GGA-PBEsol gives Ru2NiCu [Cm] a unit-cell volume (Z = 2) of 98.03 Å³. r²SCAN+D3(BJ) predicts that TaNbSe8ICl [P1] has a unit-cell volume of 306.9 Å³, a number of formula units Z of 1 and a volume per atom of 25.57 Å³. GGA-PBEsol gives Cu1 Sb2 Sm1 [No. 129] a unit-cell volume of 180.2 Å³ and a number of atoms in the cell of 8. r²SCAN gives Y2PdAl6Si4 [R-3m] a unit-cell volume (hexagonal axes) of 757.0 Å³ and a number of atoms in the cell of 39. GFN1-xTB (tight binding) gives Ga4 N1 P3 [No. 215] a unit-cell volume (Z = 1) of 160.8 Å³. MACE-MPA-0 (machine-learned potential) gives Ba2 O6 Sn1 Ti1 [No. 225] a unit-cell volume (40 atoms) of 550.7 Å³ and a volume per atom of 13.77 Å³. GGA-PBEsol gives Ni1 Se1 Te1 [No. 198] a unit-cell volume of 223.3 Å³ and a number of formula units Z of 4. PBEsol+D3 predicts that delafossite AgAlO2 [R-3m] has a unit-cell volume (hexagonal axes, Z = 3) of 130.8 Å³ and a volume per atom of 10.90 Å³. r²SCAN predicts that NaMnH3 [Pm-3m] (remark: not the ground state) has a unit-cell volume (5 atoms) of 52.43 Å³. r²SCAN+rVV10 gives Ac1 Bi1 Fe2 O6 [No. 26] a unit-cell volume of 250.4 Å³ and a number of formula units Z of 2. r²SCAN gives N1 Zr2 [No. 164] a unit-cell volume (Z = 1) of 49.08 Å³. MACE-MPA-0 (machine-learned potential) predicts that Si3 Sn1 [No. 156] has a unit-cell volume of 95.82 Å³, a number of formula units Z of 1 and a volume per atom of 23.96 Å³. MACE-MPA-0 (machine-learned potential) predicts that white tin (Sn) has a unit-cell volume of 113.7 Å³, a number of atoms in the cell of 4 and a volume per atom of 28.44 Å³. r²SCAN+rVV10 predicts that zircon-type NdPO4 has a unit-cell volume (24 atoms) of 311.8 Å³. GGA-PBE predicts that Ge2 Hf1 O6 Ti1 [No. 123] has a unit-cell volume (10 atoms) of 127.9 Å³. optPBE-vdW gives Au1 Ba2 O6 Y1 [No. 225] a unit-cell volume of 607.6 Å³, a number of atoms in the cell of 40 and a volume per atom of 15.19 Å³. MACE-MPA-0 (machine-learned potential) gives Pb2HfTiO6 [P4mm] a unit-cell volume of 138.2 Å³, a number of atoms in the cell of 10 and a volume per atom of 13.82 Å³. r²SCAN predicts that Ba1 P2 Ti1 [No. 12] has a unit-cell volume of 182.3 Å³, a number of atoms in the cell of 8 and a volume per atom of 22.79 Å³. GGA-PBEsol gives Al1 C2 Ta1 [No. 186] a unit-cell volume (8 atoms) of 103.2 Å³ and a volume per atom of 12.90 Å³. PET-OMat-S (machine-learned potential) gives Br3 Cl3 Ge2 Tl2 [No. 115] a unit-cell volume (10 atoms) of 317.1 Å³. LDA predicts that In1 O1 Y3 [No. 221] has a unit-cell volume of 101.6 Å³ and a number of atoms in the cell of 5. GGA-PBE predicts that ThTe [P-6m2] has a unit-cell volume (Z = 1) of 63.16 Å³. SevenNet-0+D3(BJ) (machine-learned potential) gives Ga1 O6 Sr2 Ta1 [No. 12] a unit-cell volume (Z = 2) of 248.4 Å³. r²SCAN gives ordered Cd0.6Zn0.4S [No. 160] a unit-cell volume (hexagonal axes) of 689.1 Å³ and a number of atoms in the cell of 30.